Simulation summary

- MnP-type IrSi (Pnma): r2SCAN meta-GGA real part ε<sub>1</sub> of the complex permittivity for 633 nm light 13, imaginary permittivity ε″ at 633 nm 7.8
- Ag<sub>6</sub>RhF<sub>8</sub> (R-3m): r2SCAN meta-GGA real part ε<sub>1</sub> of the complex permittivity for 633 nm light 3.5, imaginary permittivity ε″ at 633 nm 1.8
- ScMgAu<sub>2</sub>Al<sub>2</sub> (P-3m1): r2SCAN meta-GGA real part ε<sub>1</sub> of the complex permittivity for 633 nm light -3.4, imaginary permittivity ε″ at 633 nm 17
- La<sub>2</sub>MgZn<sub>4</sub>Ge<sub>3</sub> (P-4m2): r2SCAN meta-GGA real part ε<sub>1</sub> of the complex permittivity for 633 nm light 7.2, imaginary permittivity ε″ at 633 nm 22
- SrNiPdIn<sub>5</sub> (Imm2): r2SCAN meta-GGA real part ε<sub>1</sub> of the complex permittivity for 633 nm light -8.0, imaginary permittivity ε″ at 633 nm 21
- Mg6GaSi (Amm2): r2SCAN meta-GGA real part ε<sub>1</sub> of the complex permittivity for 633 nm light -12, imaginary permittivity ε″ at 633 nm 27
- Y<sub>4</sub>ZnSe<sub>2</sub> (C2/m): r2SCAN+rVV10 real part ε<sub>1</sub> of the complex permittivity for 633 nm light -0.53, imaginary permittivity ε″ at 633 nm 11
- SrNi6As2 (P4/mmm): r2SCAN meta-GGA real part ε<sub>1</sub> of the complex permittivity for 633 nm light -7.9, imaginary permittivity ε″ at 633 nm 15
- Y<sub>2</sub>MgGa<sub>2</sub> (P4/mbm): r2SCAN meta-GGA real part ε<sub>1</sub> of the complex permittivity for 633 nm light 3.4, imaginary permittivity ε″ at 633 nm 16